Simulation summary

crystal	symmetry	system	theory	remark	result
MgAgAs-type SnAuHo	-	holes	r2SCAN + SOC	The undoped crystal's own electrons and holes change the coefficient by 10 μV/K or more up to 10²⁰ per cm³ at 300 K, up to 10²⁰ at 600 K and up to 10²⁰ at 900 K, and the second set's often at heavier doping and lower temperature too. Those values, of which some even have their sign reversed, hang on the overlap, and on giving electrons and holes the same relaxation time. r2SCAN can close a real gap. In the DFT code and without spin-orbit coupling, HSE06 gives these bands a gap of 0.21 eV	Seebeck coefficient (1e+18 cm⁻³ doping, 300 K) -37 μV/K; Seebeck coefficient (1e+19 cm⁻³ doping, 300 K) -23 μV/K; Seebeck coefficient (1e+20 cm⁻³ doping, 300 K) 64 μV/K; Seebeck coefficient (1e+21 cm⁻³ doping, 300 K) 23 μV/K
Sn4Ti8ON3	P-3m1	-	r²SCAN	-	elastic shear modulus 64.2 GPa; Young's modulus 166 GPa; Poisson's ratio ν 0.29; density ρ 6.57 g cm⁻³; bulk modulus B 129 GPa; elastic anisotropy index Aᵁ 0.76
Ba3ZnRuIrO9	P-3m1	-	r²SCAN	-	convex hull distance ΔE_hull 5 meV/atom; crystal binding energy relative to isolated atoms 5.14 eV per atom; density ρ 7.37 g cm⁻³; formation energy per atom including spin-orbit coupling -2.044 eV per atom
PbAu4Ca5	P4/mmm	-	LAK	doubtful	N(E) within ~0.2 eV of E_F 0.517 states/eV per atom
TiZrAsP	P63mc	-	r²SCAN	-	cell volume per atom 17.8 Å³/atom
Sr2YBiCu2O7	Ima2	-	r2SCAN+U	-	average Bader volume of Sr 16.9 Å^3; average Bader volume of Y 11.8 Å^3; average Bader volume of Bi 21.6 Å^3; average Bader volume of Cu 9.4 Å^3; average Bader volume of O 13.5 Å^3
C8H6MoO3	P21/c	-	r2SCAN+rVV10	-	number of electrons in occupied 4d states per Mo atom 5.1; occupied Mo 4d band center relative to the valence band maximum -2.14 eV; number of electrons in occupied 1s states per H atom 0.7; occupied H 1s band center relative to the valence band maximum -5.74 eV; number of electrons in occupied 2p states per C atom 2.6; occupied C 2p band center relative to the valence band maximum -4.91 eV
GaCo2Ge2	P-3m1	-	r²SCAN	-	B_0 154 GPa
BeK2O2	I4/mmm	-	PBE0	-	theoretical E_g^dir 4.950 eV
AlMg2CuSe4	I-42m	-	HSE	-	theoretical direct band gap 2.71 eV; density ρ 3.91 g cm⁻³; E_compound − E_competing phases 14 meV/atom
LaCrF6	Fm-3m	-	HISS	-	theoretical largest eigenvalue gap in the neighborhood of the Fermi level 7.372 eV; theoretical energy of the lowest unoccupied state relative to the highest occupied state 7.372 eV; largest local magnetic moment (spin contribution) 2.584 Bohr magnetons
RuMgCa2O6	P21/c	at T = 300 K	r²SCAN	-	single-grain lattice thermal conductivity κ_l (a axis, 100 nm grain) 3.7 W/m·K; b-axis κ_ph within one 100 nm crystallite 3.7 W/m·K; single-grain lattice thermal conductivity κ_l (c axis, 100 nm grain) 4.2 W/m·K
Ag2CaSrAs2	P-3m1	at T = 300 K	r²SCAN	-	frequency below which phonons contribute 50% of κ_L in 100 nm grains 56 1/cm; frequency below which phonons contribute 90% of κ_L in 100 nm grains 113 1/cm
ThCe2Sr3N6	C2/m	-	r²SCAN	-	m* of holes at 15° from the a-axis 1.0 m_0; hole eff. mass (b direction) 1.2 m_0; m_h* (15° from c*) 1.6 m_0
InCuEr	P-62m	-	r²SCAN	-	Er-5d N(E_F) per eV per Er atom 0.53; Cu-3d N(E_F) per eV per Cu atom 0.059; In-5s N(E_F) per eV per In atom 0.019; In-5p N(E_F) per eV per In atom 0.26
Nb2CS2	R-3m	-	r2SCAN+rVV10	-	absorptive part of the interband relative permittivity at 3 eV 13; absorptive part of the interband relative permittivity at 5 eV 11
WHf3	Immm	lattice parameters set to Ta3W values	r²SCAN	-	transverse acoustic velocity v_T in polycrystalline form 2.093 km/s; Debye temperature derived from elastic moduli 269.8 K
YAM (YAM)	-	missing Y atom, Wyckoff site 4e at 0.41, 0.63, 0.06, growth conditions giving the lowest defect formation energy	r2SCAN with HSE06 band edges	-	defect formation energy of the +3 charge state for E_F at the valence band edge 3.48 eV; defect formation energy of the +2 charge state for E_F at the valence band edge 3.73 eV; defect formation energy of the +1 charge state for E_F at the valence band edge 4.64 eV; defect formation energy of the 0 charge state for E_F at the valence band edge 6.03 eV; defect formation energy of the -1 charge state for E_F at the valence band edge 7.81 eV; defect formation energy of the -2 charge state for E_F at the valence band edge 9.23 eV
alpha-tin monosulfide	-	-1.5% strain applied along the [010] axis	PET-MAD-S 1.6 (machine-learned potential)	-	lowest zone-centre optic mode frequency (negative when imaginary) 33.62 1/cm
InPt4	Imma	-	r2SCAN+rVV10	doubtful	N(E) within ~0.2 eV of E_F 0.546 states/eV per atom
TiZrHf2O8	Cmm2	-	MVS	-	theoretical electronic band gap 3.05 eV
Zn2MnP2O8	P-1	-	r2SCAN+U	-	magnetic moment per atom 0.38 Bohr magnetons per atom
BiInS	Pnma	-	r2SCAN+rVV10	-	convex hull distance ΔE_hull 0.0 meV/atom; crystal binding energy relative to isolated atoms 3.23 eV per atom; density ρ 6.84 g cm⁻³; formation energy per atom including spin-orbit coupling -0.459 eV per atom
Ga2Ca5Sb6	Pbam	(1 2 0) surface plane	r²SCAN	perhaps lowered by a distortion	E_surf 0.66 J/m²
half-Heusler PtMgSb	-	-1% (110) biaxial strain	GGA-PBEsol	-	lowest zone-centre optic mode frequency (negative when imaginary) 136.9 1/cm
NpS2	P-3m1	-	r2SCAN+rVV10	-	maximum on-site magnetic moment 2.91 Bohr magnetons; volume magnetization μ_0M 0.00 T
LiAsF6	R-3	-	r²SCAN	-	ε_∞ 1.99; ionic dielectric constant 3.07; optical refractive index 1.41; birefringence Δn 0.000; sub-gap reflectivity R 0.029; electronic contribution to the polarizability 5.47 Å³ per formula unit
Ca3Ga2N4	C2/c	interstitial Ga	HSE	-	(−2/−3) CTL above the VBM 2.51 eV; (−2/−3) CTL below the CBM 0.67 eV
FeCa6N5	P63/mcm	-	r²SCAN	-	convex hull distance ΔE_hull 0.0 meV/atom; crystal binding energy relative to isolated atoms 4.38 eV per atom; density ρ 2.99 g cm⁻³
Co3RhTe8	C2/m	-	r2SCAN+rVV10	-	absorption cross section per particle volume (C_abs/V) for a small sphere immersed in water, 400 to 700 nm 17 μm²/μm³; absorption cross section per particle volume (C_abs/V) for a small sphere immersed in water, 700 to 1350 nm 6.3 μm²/μm³
Li3Tl3HgBr8	R-3m	-	r2SCAN+rVV10	-	DOS effective mass m_d* of the conduction band 0.67 m_0; electron effective density of states (Nc) at room temperature 1.4e+19 cm^-3; energy distance from the lowest conduction band to the next 0.44 eV; hole mass 0.77 m_0; density of states effective mass of holes 1.2 m_0; hole effective density of states (Nv) at room temperature 3.4e+19 cm^-3
Y8ZnAl2	C2/m	-	r²SCAN	-	stiffness matrix element C44 42.5 GPa; stiffness matrix element C55 14.0 GPa; stiffness matrix element C66 35.7 GPa; stiffness matrix element C15 -2.3 GPa; stiffness matrix element C25 0.3 GPa; stiffness matrix element C35 -4.0 GPa